Simulation summary

Task: estimate the r2SCAN+rVV10 result for Cs2LiCeAt6 (space group Fm-3m, No. 225).
Answer: electric field gradient Vzz at Cs 0.00 ×10²¹ V/m², electric field gradient Vzz at Li 0.00 ×10²¹ V/m², electric field gradient Vzz at Ce 0.00 ×10²¹ V/m², electric field gradient Vzz at At 24.2 ×10²¹ V/m² and asymmetry parameter of the electric field gradient at At 0.00

Q: What does DFT-r2SCAN give for Pt3Cu (space group I4/mmm) (on the lattice of Co3Cu)?
A: The mean distance to the closest neighbouring atom is 2.498 angstrom and the ⟨d⟩ from the Pt site to its 12 NNs is 2.499 angstrom.

Task: estimate the DFT-r2SCAN result for GeTeSe glass (atomic ratio Ge:Te:Se = 28:36:36) (remark: a learned potential made the glass).
Answer: DC dielectric constant 14.389

Task: estimate the DFT-PBEsol result for W3GaAl3Ge2 (space group C2, No. 5) (remark: without LO-TO splitting).
Answer: maximum zone-center phonon frequency (no LO-TO splitting) 378 cm^-1

Task: estimate the r2SCAN+U result for CoRuBO5 (space group C2/c, No. 15).
Answer: maximum local moment m_max 2.55 μB, saturation magnetic polarisation Js 0.00 T and energy gain of the FM state over the most stable alternative spin configuration -102 meV per magnetic atom

Q: What does r2SCAN+rVV10 give for Y2AgBi4 (space group P-4m2, No. 115)?
A: The Y 4d partial density of states at the Fermi level per eV per Y atom is 0.39, the Ag 4d partial density of states at the Fermi level per eV per Ag atom is 0.076, the Bi 6s partial density of states at the Fermi level per eV per Bi atom is 0.028 and the Bi 6p partial density of states at the Fermi level per eV per Bi atom is 0.50.

Q: What does DFT-PBEsol give for Na2Li2CaP2 (space group R-3m) (-0.8% uniaxial strain along [1-100])?
A: The computed energy band gap is 1.14 eV.

Task: estimate the DFT-r2SCAN result for Sr2CeHfO6 (space group P21/c, No. 14).
Answer: electron density-of-states effective mass 50 m0, electron effective density of states (Nc) at room temperature 8.7e+21 cm⁻³, CB1–CB2 separation 0.00 eV, mh* 4.4 m0, hole DOS effective mass 15 m0 and NV (300 K) 1.5e+21 cm⁻³